According to HSE06 with spin–orbit coupling, holes in YSc$_5$N$_6$ in C2/m has an absolute Seebeck coefficient S(T = 600 K) at doping level N = 1e+18 cm⁻³ of 586 μV/K, an absolute Seebeck coefficient S(T = 600 K) at doping level N = 1e+19 cm⁻³ of 390 μV/K, an absolute Seebeck coefficient S(T = 600 K) at doping level N = 1e+20 cm⁻³ of 203 μV/K and an absolute Seebeck coefficient S(T = 600 K) at doping level N = 1e+21 cm⁻³ of 67 μV/K. At the HSE06 hybrid DFT level, SrPd$_2$AsP$_3$ in Imm2 (+0.8% biaxial strain parallel to (010)) shows an atomic volume of 20.4 Å3/atom. According to PET-OMat-S+D3(BJ) (machine-learned potential), LiCd$_2$GaSe$_3$S in Cc has a transverse elastic wave velocity in the polycrystal of 1.775 km/s and a Θ$_D$ (elastic) of 203.8 K. According to r2SCAN meta-GGA, ZrCo2Ga5 in I4/mmm has an atomic volume of 14.4 Å3/atom. According to Stillinger-Weber (force field), Cd$_6$Se$_4$TeS in Cm has a B$_0$ of 52 GPa. According to DFT-LDA, the MnIr$_2$Co(100) surface in I$\bar{4}$m2 (7.3 Å thick film) has a D(E) averaged from about 0.2 eV below to about 0.2 eV above E$_F$ of 1.320 states/eV per atom, a spin polarization near the Fermi level of 4.85 % and a maximum spin magnetic moment on a single atom of 3.615 μ_B. According to r2SCAN+U+rVV10, SrMnInBr$_5$ in C2/c has a mean energy of the filled bromine 4p states measured from the valence band edge of -1.98 eV. At the r2SCAN+rVV10 level, Pd12Ag6Hg14Cd15S10 in P-4m2 shows a net spin moment of 0.00 μB/atom. At the r2SCAN+rVV10 level, glassy Y$_2$O$_3$-doped Al$_2$O$_3$ (23 mol% Y$_2$O$_3$) (remark: a learned potential made the glass; this method failed its lab check; its conductivities tend to be low) shows a diffuson thermal conductivity (Allen-Feldman) at 300 K of 1.16 W m-1 K-1 and a thermal diffusivity (300 K) of 0.491 mm²/s. According to r2SCAN with HSE06 band edges, the silicon self-interstitial (Si$_{\mathrm{i}}$) in orthorhombic Sr$_2$Si has a N$_{unpaired}$ (q = +2) of 0.00, a N$_{unpaired}$ (q = +1) of 1, a N$_{unpaired}$ (q = 0) of 0.00 and a N$_{unpaired}$ (q = -1) of 1. According to r2SCAN meta-GGA, Sr$_3$In$_2$Sn$_2$ in Immm has an elastic constant C$_{44}$ of 14.9 GPa, an elastic constant C$_{55}$ of 24.2 GPa and an elastic constant C$_{66}$ of 27.0 GPa. According to r2SCAN meta-GGA, Li$_2$BaTe$_2$ in I4/mmm has a modulus of rigidity of 17 GPa and a Young modulus of 44 GPa.